Simulation summary

- MgCd3S4 [P-43m], S on Cd's site: HSE06 (+2/+1) charge transition level above the VBM 0.25 eV, (+2/+1) charge transition level below the CBM 2.44 eV, (+1/0) charge transition level above the VBM 1.00 eV, (+1/0) charge transition level below the CBM 1.70 eV, (0/−1) charge transition level above the VBM 1.88 eV, (0/−1) charge transition level below the CBM 0.82 eV
- weberite-type Y3TaO7 [No. 20], N replacing O, Wyckoff site 4b, x = 0, y = 0.43, z = 0.25: HSE06 (+3/+2) charge transition level above the VBM 0.54 eV, (+3/+2) charge transition level below the CBM 4.60 eV
- Ba2CuF6 [Cmce]: r2SCAN DOS effective mass md* of the conduction band 13 m_e, effective density of states for electrons at room temperature 1.2e+21 cm⁻³, ΔE to next CB (same spin) 0.00 eV, energy distance to the bottom of the conduction band of opposite spin 3.44 eV, effective mass of holes 8.0 m_e, density-of-states mass md* for holes 8.7 m_e
- La4RuSn3 [No. 25]: r2SCAN unscreened plasma frequency 2.07 eV, root mean square (RMS) electron velocity on the Fermi surface 3.00 ×10⁵ m/s, ρ0 × λ 36.7 ×10⁻¹⁶ Ω m², min. plasma freq. 1.56 eV, max. plasma freq. 2.50 eV, resistivity–mean free path product along the best axis 28.4 ×10⁻¹⁶ Ω m²